Calculated properties

| formula | space group | case | functional | remark | result |
|---|---|---|---|---|---|
| zirconium tin selenide ZrSn2Se6 | - | antimony on the selenium site in a sheet, 1 in 24 | HSE06 hybrid DFT | doubtful | theoretical max. energy gap near EF 0.521 eV |
| rhombohedral YOF | - | diffusion of interstitial helium, net charge 0 | r2SCAN meta-GGA | - | Em in the (0 0 1) plane 1.81 eV; activation barrier for 3D migration (upper bound) 1.92 eV |
| monoclinic FeN2F2 | C2/m | - | r2SCAN+rVV10 | - | largest local spin moment inside an integration sphere 3.44 μB |
| RbK2PaF8 | I-4m2 | - | r2SCAN meta-GGA | - | mh* (ab plane) 12 m_0 |
| orthorhombic cesium gold iodide Cs3Au2I | Immm | -1% uniaxial strain along [001] | HSE06 hybrid DFT | - | theoretical direct gap Eg,dir 3.333 eV; E(ε) − E(0) 0.139 meV atom⁻¹; uniaxial stress (+ tensile, − compressive) -0.082 GPa |
| Ga0.109Al0.891As | F-43m | random solid solution | HSE06 hybrid DFT | - | theoretical band gap in the presence of spin-orbit coupling 1.98 eV; theoretical direct gap Eg^dir 2.64 eV; theoretical bandgap bowing coefficient b 0.08 eV |
| Cu3Au-type PtCu3 | - | - | r2SCAN meta-GGA | - | optical reflectivity R at 450 nm 57 %; optical reflectivity R at 550 nm 62 %; optical reflectivity R at 633 nm 65 %; optical reflectivity R at 650 nm 65 % |
| tetragonal intermetallic YFe4Al8(100) | I4/mmm | Al termination above Al and 4 Fe and, on the other side, YAl4 termination above Al | r2SCAN meta-GGA | - | mean E_surf 1.64 J/m^2; half the trace of the mean surface stress tensor (tensile positive) 1.3 N/m |